Ca5LaS6 [C2/m] | DFT (r2SCAN) | plasma frequency: 2.80 eV | rms Fermi velocity: 5.87 ×10⁵ m/s | resistivity times mean free path: 37.5 ×10⁻¹⁶ Ω m² | lowest plasma frequency: 2.61 eV | highest plasma frequency: 2.99 eV | resistivity times mean free path along best axis: 33.5 ×10⁻¹⁶ Ω m²
CaCo$_4$Si$_6$ [I$\bar{4}$2m] | DFT (r2SCAN) | plasma frequency: 2.71 eV | rms Fermi velocity: 3.53 ×10⁵ m/s | resistivity times mean free path: 26.4 ×10⁻¹⁶ Ω m² | lowest plasma frequency: 1.72 eV | highest plasma frequency: 3.09 eV | resistivity times mean free path along best axis: 21.0 ×10⁻¹⁶ Ω m²